First-principles data

orthorhombic CaMg4Zn2 [Cmmm]; r²SCAN; volume per atom: 22.4 Å^3/atom
tetragonal GdInAl3 [I4mm]; r²SCAN (remark: not the ground state); lowest optical-branch frequency at the BZ center (negative for an imaginary mode): 65.26 cm-1
rhombohedral CaSnN2 [R-3m], electrons; HSE06+SOC; 600 K Seebeck coefficient when doped to 1e+18 carriers per cubic centimeter: -380 uV/K; 600 K Seebeck coefficient when doped to 1e+19 carriers per cubic centimeter: -192 uV/K; 600 K Seebeck coefficient when doped to 1e+20 carriers per cubic centimeter: -61 uV/K
Na2BaCaBr6 [R3]; r²SCAN+rVV10; Ba 5p orbital occupancy per atom: 6.0; centroid of the occupied Ba 5p PDOS (E_VBM = 0): -11.00 eV; Br 4p orbital occupancy per atom: 5.8; centroid of the occupied Br 4p PDOS (E_VBM = 0): -0.89 eV